First-principles data

Crystal	Space group	System	Functional	Remark	Result
BaO5PtSm2	P4/mbm	hydrogen in an interstitial position	r2SCAN with HSE06 band edges	further charges may be stable; 4f levels left out	trap level Et − Ev (1+/1-) 2.78 eV; trap depth Ec − Et (1+/1-) 1.12 eV
FSeY	P21/m	chlorine at the selenium position, reduced coordinates (0.16, 0.25, 0.99), position 2e	hybrid DFT (HSE06)	further charges may be stable	trap level Et − Ev (1+/0) 2.98 eV; trap depth Ec − Et (1+/0) 0.07 eV
α-Bi2Se3	-	magnesium at the bismuth position	hybrid DFT (HSE06)	-	trap level Et − Ev (0/1-) 0.00 eV; trap depth Ec − Et (0/1-) 0.79 eV
Sr5SeS4	C2/m	Cr on Sr's site, site 4i at 0.2 0 0.8	r2SCAN+rVV10 with HSE06 band edges	-	trap level Et − Ev (1+/0) 1.57 eV; trap depth Ec − Et (1+/0) 1.72 eV; trap level Et − Ev (0/1-) 2.59 eV; trap depth Ec − Et (0/1-) 0.70 eV
CCaN2	R-3m	interstitial nitrogen	r2SCAN with HSE06 band edges	-	trap level Et − Ev (1+/0) 1.91 eV; trap depth Ec − Et (1+/0) 2.91 eV; trap level Et − Ev (0/1-) 2.00 eV; trap depth Ec − Et (0/1-) 2.82 eV; trap level Et − Ev (2-/3-) 4.32 eV; trap depth Ec − Et (2-/3-) 0.50 eV
Pr2(HPO3)3·H2O	P21/c	interstitial O	r2SCAN with HSE06 band edges	4f levels left out	trap level Et − Ev (1+/0) 1.11 eV; trap depth Ec − Et (1+/0) 6.32 eV; trap level Et − Ev (0/1-) 3.06 eV; trap depth Ec − Et (0/1-) 4.36 eV; trap level Et − Ev (1-/2-) 4.05 eV; trap depth Ec − Et (1-/2-) 3.37 eV
BS2	P21/c	chlorine at the sulfur position, reduced coordinates (0.24, 0.03, 0.27), position 4e	r2SCAN+rVV10 with HSE06 band edges	-	trap level Et − Ev (1+/0) 0.88 eV; trap depth Ec − Et (1+/0) 2.38 eV; trap level Et − Ev (0/1-) 1.66 eV; trap depth Ec − Et (0/1-) 1.61 eV
AgCd2GaSe4	I-42m	silver antisite on the cadmium site	DD-RSH-CAM	further charges may be stable	trap level Et − Ev (0/1-) 0.48 eV; trap depth Ec − Et (0/1-) 1.45 eV